Simulation summary

[r2SCAN] monoclinic PrY3S6 (P21/m, no. 11): per-axis rms displacement of Pr atoms from equilibrium at 0 K = 0.035 Å, per-axis rms displacement of Y atoms from equilibrium at 0 K = 0.040 Å, per-axis rms displacement of S atoms from equilibrium at 0 K = 0.051 Å
[r2SCAN] rhombohedral BaSrNF (R3m, no. 160): per-axis rms displacement of Ba atoms from equilibrium at 0 K = 0.038 Å, per-axis rms displacement of Sr atoms from equilibrium at 0 K = 0.042 Å, per-axis rms displacement of N atoms from equilibrium at 0 K = 0.066 Å, per-axis rms displacement of F atoms from equilibrium at 0 K = 0.077 Å
[r2SCAN] rhombohedral Al3O3(PO4) (R3m, no. 160): per-axis rms displacement of Al atoms from equilibrium at 0 K = 0.043 Å, per-axis rms displacement of P atoms from equilibrium at 0 K = 0.037 Å, per-axis rms displacement of O atoms from equilibrium at 0 K = 0.054 Å
[r²SCAN+rVV10] defect chalcopyrite cadmium indium telluride: per-axis rms displacement of Cd atoms from equilibrium at 0 K = 0.048 Å, per-axis rms displacement of In atoms from equilibrium at 0 K = 0.044 Å, per-axis rms displacement of Te atoms from equilibrium at 0 K = 0.043 Å
[r²SCAN+rVV10] orthorhombic TlCdBr3 (Pnma, no. 62): per-axis rms displacement of Tl atoms from equilibrium at 0 K = 0.049 Å, per-axis rms displacement of Cd atoms from equilibrium at 0 K = 0.047 Å, per-axis rms displacement of Br atoms from equilibrium at 0 K = 0.052 Å
[r²SCAN+U] monoclinic UB4O8 (C2/c, no. 15): per-axis rms displacement of U atoms from equilibrium at 0 K = 0.026 Å, per-axis rms displacement of B atoms from equilibrium at 0 K = 0.048 Å, per-axis rms displacement of O atoms from equilibrium at 0 K = 0.049 Å
[r²SCAN+U] tetragonal Mn2FeF6 (P42/mnm, no. 136): per-axis rms displacement of Mn atoms from equilibrium at 0 K = 0.045 Å, per-axis rms displacement of Fe atoms from equilibrium at 0 K = 0.044 Å, per-axis rms displacement of F atoms from equilibrium at 0 K = 0.067 Å
[r²SCAN+U] cubic Sr2FeAsO6 (Fm-3m, no. 225): per-axis rms displacement of Sr atoms from equilibrium at 0 K = 0.038 Å, per-axis rms displacement of Fe atoms from equilibrium at 0 K = 0.038 Å, per-axis rms displacement of As atoms from equilibrium at 0 K = 0.030 Å, per-axis rms displacement of O atoms from equilibrium at 0 K = 0.058 Å
[r²SCAN+U] LiVO2 (C2/m): per-axis rms displacement of Li atoms from equilibrium at 0 K = 0.089 Å, per-axis rms displacement of V atoms from equilibrium at 0 K = 0.038 Å, per-axis rms displacement of O atoms from equilibrium at 0 K = 0.053 Å
[r²SCAN+rVV10] Ba2ZnAs2 (Cmc21): per-axis rms displacement of Ba atoms from equilibrium at 0 K = 0.041 Å, per-axis rms displacement of Zn atoms from equilibrium at 0 K = 0.050 Å, per-axis rms displacement of As atoms from equilibrium at 0 K = 0.045 Å
[r²SCAN+rVV10] orthorhombic Cs3NbSe4 (Pnma, no. 62): per-axis rms displacement of Cs atoms from equilibrium at 0 K = 0.052 Å, per-axis rms displacement of Nb atoms from equilibrium at 0 K = 0.041 Å, per-axis rms displacement of Se atoms from equilibrium at 0 K = 0.054 Å
[r²SCAN+rVV10] orthorhombic Ag3TaTe2Se2 (Cmm2, no. 35): per-axis rms displacement of Ag atoms from equilibrium at 0 K = 0.051 Å, per-axis rms displacement of Ta atoms from equilibrium at 0 K = 0.033 Å, per-axis rms displacement of Te atoms from equilibrium at 0 K = 0.043 Å, per-axis rms displacement of Se atoms from equilibrium at 0 K = 0.046 Å
[r²SCAN+U] Sr6InCr(BO3)6 (R-3): per-axis rms displacement of Sr atoms from equilibrium at 0 K = 0.040 Å, per-axis rms displacement of In atoms from equilibrium at 0 K = 0.033 Å, per-axis rms displacement of Cr atoms from equilibrium at 0 K = 0.036 Å, per-axis rms displacement of B atoms from equilibrium at 0 K = 0.052 Å, per-axis rms displacement of O atoms from equilibrium at 0 K = 0.058 Å
[r²SCAN+rVV10] monoclinic BaSr5Te6 (C2/m, no. 12): per-axis rms displacement of Ba atoms from equilibrium at 0 K = 0.040 Å, per-axis rms displacement of Sr atoms from equilibrium at 0 K = 0.046 Å, per-axis rms displacement of Te atoms from equilibrium at 0 K = 0.041 Å
[r2SCAN] hexagonal AgAuAl2O4 (P-6m2, no. 187): per-axis rms displacement of Ag atoms from equilibrium at 0 K = 0.037 Å, per-axis rms displacement of Au atoms from equilibrium at 0 K = 0.029 Å, per-axis rms displacement of Al atoms from equilibrium at 0 K = 0.042 Å, per-axis rms displacement of O atoms from equilibrium at 0 K = 0.049 Å
[r2SCAN] SrAgScSe3 (P21/m): per-axis rms displacement of Ag atoms from equilibrium at 0 K = 0.048 Å, per-axis rms displacement of Sr atoms from equilibrium at 0 K = 0.047 Å, per-axis rms displacement of Sc atoms from equilibrium at 0 K = 0.049 Å, per-axis rms displacement of Se atoms from equilibrium at 0 K = 0.044 Å